Simulation summary

compound; space group; method; result
K2TbYSe4; P2/m, #10; r2SCAN+rVV10; cell volume V (8 atoms) 228.8 Å³
Cd2ZnNAs; P21/m; PBEsol; "cell volume V (10 atoms) 176.5 Å³; volume per atom 17.65 Å³"
Sn2SiGeS4Se4; P1, #1; HSE06+D3; "cell volume V 275.1 Å³; number of formula units Z 1; volume per atom 22.92 Å³"
Sr6S5Se; C2/m; PET-MAD-S 1.6 (machine-learned potential); "cell volume V 675.8 Å³; number of atoms in the cell 24"
SrCaCoN2; C2/m; r²SCAN; "cell volume V 342.0 Å³; number of formula units Z 4"
HfSi4C5; P3m1, #156; optB88-vdW; "cell volume V 114.8 Å³; number of atoms in the cell 10; volume per atom 11.48 Å³"
Rb2Li2HfTe4; C2/m, #12; PET-OMat-S (machine-learned potential); "cell volume V 576.6 Å³; number of atoms in the cell 18"
SnGeS2Se2; Cm, #8; rev-vdW-DF2; cell volume V (12 atoms) 275.9 Å³